DFT results

LaIrAsF [P4/nmm] was studied in r2SCAN, where its hull distance equals 50 meV/atom, its cohesion energy equals 5.84 eV atom⁻¹, its DOS(EF) equals 0.14 per eV per atom, its Sommerfeld parameter γ from the bare DOS at EF equals 1.28 mJ/(mol K²), its mass density equals 9.90 g/cm3 and its formation energy with SOC equals -2.127 eV atom⁻¹.

Mg2Ni3Zn [P63/mmc] was studied in r2SCAN, where its hull distance equals 1 meV/atom, its cohesion energy equals 3.35 eV atom⁻¹, its DOS(EF) equals 0.69 per eV per atom, its Sommerfeld parameter γ from the bare DOS at EF equals 9.72 mJ/(mol K²) and its mass density equals 5.99 g/cm3.

Au2AgSb [Pmmm] was studied in r2SCAN, where its hull distance equals 71 meV/atom, its cohesion energy equals 3.06 eV atom⁻¹, its DOS(EF) equals 0.35 per eV per atom, its Sommerfeld parameter γ from the bare DOS at EF equals 3.32 mJ/(mol K²), its mass density equals 12.56 g/cm3 and its formation energy with SOC equals 0.012 eV atom⁻¹.

Within r2SCAN+rVV10, PtIn₆Bi₂ [P-62m] is found to have a hull distance of 73 meV/atom, a cohesion energy of 3.15 eV atom⁻¹, a DOS(EF) of 0.42 per eV per atom, a Sommerfeld parameter γ from the bare DOS at EF of 8.91 mJ/(mol K²), a mass density of 9.21 g/cm3 and a formation energy with SOC of -0.125 eV atom⁻¹.

Within r2SCAN, HfTiZnGa [I-4m2] is found to have a hull distance of 96 meV/atom, a cohesion energy of 4.21 eV atom⁻¹, a DOS(EF) of 0.59 per eV per atom, a Sommerfeld parameter γ from the bare DOS at EF of 5.52 mJ/(mol K²), a mass density of 9.00 g/cm3 and a formation energy with SOC of -0.367 eV atom⁻¹.

Within r2SCAN, TaNbRu2 [P4/mmm] is found to have a hull distance of 43 meV/atom, a cohesion energy of 7.07 eV atom⁻¹, a DOS(EF) of 0.82 per eV per atom, a Sommerfeld parameter γ from the bare DOS at EF of 7.72 mJ/(mol K²), a mass density of 12.46 g/cm3 and a formation energy with SOC of -0.335 eV atom⁻¹.

Within r2SCAN, Ti₅Au₆Al [Immm] is found to have a hull distance of 49 meV/atom, a cohesion energy of 4.41 eV atom⁻¹, a DOS(EF) of 0.57 per eV per atom, a Sommerfeld parameter γ from the bare DOS at EF of 16.1 mJ/(mol K²), a mass density of 11.87 g/cm3 and a formation energy with SOC of -0.486 eV atom⁻¹.

Sr₂PdPt [P4/mmm] was studied in r2SCAN, where its hull distance equals 83 meV/atom, its cohesion energy equals 4.02 eV atom⁻¹, its DOS(EF) equals 0.24 per eV per atom, its Sommerfeld parameter γ from the bare DOS at EF equals 2.24 mJ/(mol K²), its mass density equals 7.93 g/cm3 and its formation energy with SOC equals -0.630 eV atom⁻¹.

Within r2SCAN, LaYAg [I4mm] is found to have a hull distance of 40 meV/atom, a cohesion energy of 3.82 eV atom⁻¹, a DOS(EF) of 0.83 per eV per atom, a Sommerfeld parameter γ from the bare DOS at EF of 5.88 mJ/(mol K²) and a mass density of 6.35 g/cm3.

Within r2SCAN, Sr₄AgAu [P4/mmm] is found to have a hull distance of 84 meV/atom, a cohesion energy of 2.56 eV atom⁻¹, a DOS(EF) of 0.82 per eV per atom, a Sommerfeld parameter γ from the bare DOS at EF of 11.52 mJ/(mol K²), a mass density of 4.73 g/cm3 and a formation energy with SOC of -0.322 eV atom⁻¹.

Ba₂Y₃Se₆ [C2/m] was studied in r2SCAN+rVV10, where its hull distance equals 31 meV/atom, its cohesion energy equals 5.32 eV atom⁻¹, its DOS(EF) equals 0.27 per eV per atom, its Sommerfeld parameter γ from the bare DOS at EF equals 6.9 mJ/(mol K²) and its mass density equals 5.01 g/cm3.

Within r2SCAN+rVV10, La₃Sb₃N [C2/m] is found to have a hull distance of 43 meV/atom, a cohesion energy of 5.02 eV atom⁻¹, a DOS(EF) of 0.29 per eV per atom, a Sommerfeld parameter γ from the bare DOS at EF of 4.83 mJ/(mol K²), a mass density of 6.49 g/cm3 and a formation energy with SOC of -1.326 eV atom⁻¹.

ErCoGa [Pnma] was studied in r2SCAN, where its hull distance equals 14 meV/atom, its DOS(EF) equals 0.61 per eV per atom, its Sommerfeld parameter γ from the bare DOS at EF equals 4.29 mJ/(mol K²), its mass density equals 9.35 g/cm3 and its total magnetic moment without the 4f contribution equals 0.00 μB per formula unit.

Within r2SCAN, CoCuSb₂ [P-3m1] is found to have a hull distance of 91 meV/atom, a cohesion energy of 3.43 eV atom⁻¹, a DOS(EF) of 0.65 per eV per atom, a Sommerfeld parameter γ from the bare DOS at EF of 6.08 mJ/(mol K²), a mass density of 8.52 g/cm3 and a formation energy with SOC of -0.001 eV atom⁻¹.

Within r2SCAN, Ba₃CuTe₂O₉ [P-3m1] is found to have a hull distance of 52 meV/atom, a cohesion energy of 4.66 eV atom⁻¹, a DOS(EF) of 0.08 per eV per atom, a Sommerfeld parameter γ from the bare DOS at EF of 3.0 mJ/(mol K²), a mass density of 6.78 g/cm3 and a formation energy with SOC of -1.974 eV atom⁻¹.

YNi [Cmcm] was studied in r2SCAN, where its hull distance equals 0.0 meV/atom, its cohesion energy equals 4.76 eV atom⁻¹, its DOS(EF) equals 0.74 per eV per atom, its Sommerfeld parameter γ from the bare DOS at EF equals 3.50 mJ/(mol K²) and its mass density equals 6.10 g/cm3.